1. anti-Ruddlesden–Popper Ca4Bi2O (001) with a tetragonal Nb5Te4 (100) overlayer: r2SCAN+rVV10 with HSE06 band edges (remark: this method failed a lab check: a barrier's change between two metals on one substrate) n-type SBH 1.20 eV, p-type SBH -0.279 eV
2. Sr4GaAl in P4/mmm: r2SCAN meta-GGA E_form -0.2 eV/atom
3. monoclinic La3BiPO in P21/m, #11: r2SCAN+rVV10 volume per atom 30 Å^3/atom
4. monoclinic Ca7Ge2NbN9 in P21/m, #11: r2SCAN meta-GGA electron effective mass along [010] 0.44 m_e, effective electron mass at 15° to the [10−1] direction 1.2 m_e, effective electron mass at 7° to the [101] direction 2.9 m_e
5. monoclinic palladium(II) disulfate in P21/c, #14: r2SCAN meta-GGA volume per atom 13 Å^3/atom
6. tetragonal KNaLaNbO5 in P4/nmm, #129: r2SCAN meta-GGA electron occupation of the 4d subshell per niobium atom 2.6, band center ε_4d − E_VBM of occupied Nb states -3.07 eV, electron occupation of the 2p subshell per oxygen atom 4.9, band center ε_2p − E_VBM of occupied O states -1.68 eV
7. Ti3Pt on SiGe(110): r2SCAN meta-GGA interfacial energy per unit area (γ_int) 0.20 J/m2
8. monoclinic MnCo2Se6 in C2/m, #12: PBEsol+DMFT largest screened d-shell local moment in the paramagnetic phase 3.096 μ_B, max. d-shell μ_inst 3.343 μ_B